Simulation summary

[GGA-PBEsol] V3Si2 (P4/mbm): electron-phonon resistivity at 300 K = 69.8 uOhm cm
[HSE] Ca2MnWO6 (P21/c), (001) surface, ending in O over O and MnW, from the bulk band edges: valence band maximum below the vacuum level = 5.97 eV
[PET-OMat-S (machine-learned potential)] Ti7Ni6 (R-3m), +0.75% biaxial strain in the (0001) plane: average volume per atom = 13.8 Å3/atom
[HSE] tetragonal CdZnSnSe4 (I-4, tetragonal): calculated band gap E_g = 1.85 eV